DFT results

| Crystal | Symmetry | Theory | Remark | Result |
|---|---|---|---|---|
| Fe2Pt2Ni | I4mm | vdW-DF-cx | another spin order may be lower | total magnetic moment 6.74 μB per formula unit |
| Sn3(PO4)2 | P2_1/c | r²SCAN+rVV10 | - | total magnetic moment per formula unit 0.00 μB |
| FeCoNi2 | P4/mmm | r2SCAN | - | total magnetic moment 5.93 μB/formula unit |
| Zr3Ru3Sb2As | P-62m | r2SCAN | - | total magnetic moment 0.00 μB/formula unit |
| BaPb2Bi | R-3m | r2SCAN | - | magnetic moment 0.00 μB per formula unit |
| Nb2Te6I | P21/c | r²SCAN+rVV10 | - | total magnetic moment per formula unit 0.00 μB |
| Y2MnIr4P3 | P-4m2 | r2SCAN | - | net magnetic moment 0.00 μB/formula unit |
| MoFe14Ge | Cmmm | r2SCAN | - | total magnetic moment 34.97 μB/formula unit |
| InGaTe3 | Cc | HSE06 | - | total magnetic moment 0.00 μB/formula unit |
| La4Mn3FeSi4 | Pmm2 | LAK | another spin order may be lower | net moment per formula unit 9.53 μB |
| BaAg2SiS4 | I222 | r²SCAN+rVV10 | - | net magnetic moment 0.00 μB per formula unit |
| antiperovskite Mn3AgN | Pm-3m | PBE | - | net magnetic moment 10.13 μB per formula unit |